Simulation summary

- wurtzite-kesterite Cu2ZnSiS4, under biaxial strain of -1.2% in the (100) plane: r²SCAN low-frequency dielectric constant 9
- Ba4Hf3O10 in No. 139, 2 GPa: PBEsol low-frequency dielectric constant 36
- MgSiO3 in No. 12: r²SCAN low-frequency dielectric constant 7; vs measured: MgSiO3 (phase not stated): static permittivity 6 (ceramic, at 1 MHz)
- B3 AlP, [110], [001] shear strain component = +3%: r²SCAN low-frequency dielectric constant 10; vs measured: unstrained AlP (zincblende, F-43m): static permittivity 9.8 (298 K)
- NaLi3Be2F8 in No. 46: r²SCAN low-frequency dielectric constant 13
- ScAlO3 in No. 62: HSE06 low-frequency dielectric constant 12
- Ba3HfSn2O9 in No. 164: r²SCAN low-frequency dielectric constant 21
- CaInP in No. 156: PBEsol (remark: doubtful) low-frequency dielectric constant 17
- ordered Hg0.5Zn0.5Se in No. 31: r2SCAN and r2SCAN+rVV10 low-frequency dielectric constant 15
- Sr2GeO4 in No. 14: r²SCAN low-frequency dielectric constant 12
- Ga4Al2P3As3 in No. 115, ε_[100] = +1.5%, uniaxial: PBEsol (remark: doubtful) low-frequency dielectric constant 13
- PrBi2O4Br in No. 123: r²SCAN low-frequency dielectric constant 31
- MgSnBr6 in No. 148: r²SCAN low-frequency dielectric constant 11
- BiCdSe2I in C2/m: r2SCAN and r2SCAN+rVV10 low-frequency dielectric constant 35
- Zn6TiO8 in No. 225: PBEsol+U low-frequency dielectric constant 23
- MgV2O6 in No. 12, ε_[100] = -3.6%, uniaxial: PBEsol (remark: doubtful: a label or description may not fit the structure that was computed) low-frequency dielectric constant 12